r2SCAN+rVV10 gives lutetium monotelluride (LuTe) (No. 194) a spin polarisation of the current, negative for the minority spin of 0.00 %, a root-mean-square Fermi velocity of 4.67 10⁵ m/s, a lowest plasma frequency of any direction of 3.45 eV, a resistivity times mean free path of 18.6 10⁻¹⁶ Ω m², a resistivity times mean free path, along the best axis of 14.7 10⁻¹⁶ Ω m² and a resistivity times mean free path, along the worst axis of 21.4 10⁻¹⁶ Ω m².